* La6Sr21O26 (P1): DFT-r2SCAN cell volume 933.3 Å³, number of formula units Z 1
* barium diselenide (I4/mcm): DFT-PBEsol cell volume (12 atoms) 362.8 Å³
* Cu3KSb2 (C2/m): DFT-r2SCAN cell volume (24 atoms) 524.9 Å³
* Sc2Mn2Se5 (Cm): r2SCAN+rVV10 cell volume (Z = 16) 3296 Å³
* ordered Zr0.75Ti0.25O2 (P4/mmm): DFT (LDA) cell volume (12 atoms) 122.0 Å³
* Al7Pd5 (I4mm): HSE03 cell volume 397.7 Å³, number of formula units Z 2, volume per atom 16.57 Å³
* FePtNi (P3m1): DFT-PBEsol cell volume (Z = 1) 37.76 Å³
* Mg4NSbI2 (I-4m2): DFT (LDA) cell volume 372.7 Å³, number of atoms in the cell 16, volume per atom 23.30 Å³